{"formula": "KNa2LaI6", "sg": "R3", "xc": "B1WC", "unit cell volume (hexagonal axes) [Å³]": 1274, "number of formula units Z": 3, "volume per atom [Å³]": 42.47}
{"formula": "K4CdBi2", "sg": "R-3m", "xc": "PBEsol", "volume of the conventional unit cell (hexagonal axes) [Å³]": 960.6, "number of formula units Z": 3}
{"formula": "Y3AmS6", "sg": "P2_1/m", "xc": "r2SCAN", "unit cell volume [Å³]": 472.2, "number of atoms in the cell": 20}
{"formula": "Cs2VPbCl6", "sg": "Fm-3m", "xc": "revPBE", "unit cell volume (Z = 4) [Å³]": 1284}
{"formula": "CdI2-type hafnium ditelluride", "xc": "optB88-vdW", "cell volume (3 atoms) [Å³]": 95.26}
{"formula": "YCuTh2O5S", "sg": "P4/nmm", "xc": "r2SCAN", "unit cell volume [Å³]": 298.6, "number of atoms in the cell": 20}
{"formula": "La2NiTe", "sg": "R-3m", "xc": "HSE03", "cell volume (hexagonal axes, Z = 3) [Å³]": 357.0}
{"formula": "Ga2Al3Sb5", "sg": "I-4m2", "xc": "PBEsol", "volume of the unit cell (20 atoms) [Å³]": 578.5, "volume per atom [Å³]": 28.93}
{"formula": "Sr2In3", "sg": "Fdd2", "xc": "PET-OMAD-S (machine-learned potential)", "volume of the conventional unit cell [Å³]": 1232, "number of formula units Z": 8}
{"formula": "arsenic monosulfide", "sg": "C2/c", "xc": "rev-vdW-DF2", "remark": "doubtful: it relaxed to a cell whose proportions differ from the given one's by over 8%", "unit cell volume (32 atoms) [Å³]": 783.1}
{"formula": "Pb2CdSnSe4", "sg": "Cmmm", "xc": "r2SCAN", "unit cell volume (16 atoms) [Å³]": 439.1, "volume per atom [Å³]": 27.44}
{"formula": "ZrS", "sg": "P4/nmm", "xc": "PBEsol", "volume of the conventional unit cell (4 atoms) [Å³]": 69.12}
{"formula": "Hf2Zr3S3", "sg": "P-6m2", "xc": "r2SCAN", "unit cell volume [Å³]": 155.3, "number of atoms in the cell": 8, "volume per atom [Å³]": 19.41}
{"formula": "CaMnF6", "sg": "C2/m", "xc": "PBEsol", "unit-cell volume (Z = 2) [Å³]": 246.8, "volume per atom [Å³]": 15.42}
{"formula": "WTaCo3Ir", "sg": "R3m", "xc": "MACE-MPA-0 (machine-learned potential)", "conventional cell volume (hexagonal axes) [Å³]": 237.5, "number of formula units Z": 3}
{"formula": "Ti2Co", "sg": "I4/mmm", "xc": "HSE06", "cell volume (6 atoms) [Å³]": 88.77}